With r2SCAN+rVV10, we obtain for HgInTeI [P3m1] a unit cell volume (Z = 1) of 145.8 Å³.